Computed values

When Ti(0001)/MgF2(101) is calculated with r2SCAN+rVV10, the equilibrium interface separation d_eq is 1.71 Å.
When W(110)/NaCl(001) is calculated with r2SCAN+rVV10, the equilibrium interface separation d_eq is 2.98 Å.
We ran r2SCAN+rVV10 on Rh(111)/rutile-structured SiO2(100) and found that its equilibrium interface separation d_eq is 2.76 Å.